{"formula": "zincblende AlAs", "sg": "F-43m", "xc": "HSE06, on the structure from r2SCAN+rVV10", "electronic contribution to the relative permittivity at the HSE06 level": 8.13, "expt.": "electronic permittivity 8.16 (300 K)"}